Calculated properties

According to r2SCAN+rVV10, Fe4VSe5 (space group P4/n) has a total magnetic moment of 0.00 μB/formula unit.

At the vdW-DF3-opt2 level, TaS (space group P$\bar{6}$m2) shows a total magnetic moment of 0.00 μB/formula unit.

At the r2SCAN level, BaBe$_2$Se$_3$ (space group Cmcm) shows a total magnetic moment of 0.00 μB/formula unit.

According to WC, Cr$_2$MoRh$_9$ (space group P$\bar{3}$m1) (remark: another spin order may be lower) has a total magnetic moment of 3.21 μB/formula unit.